{"formula": "AgAuF4", "sg": "I4/mcm", "xc": "r²SCAN+rVV10", "magnetization M [Bohr magnetons per atom]": 0.00}
{"formula": "Cs2K3Cu7P4", "sg": "P3m1", "xc": "DFT (r2SCAN)", "magnetization M [Bohr magnetons per atom]": 0.00}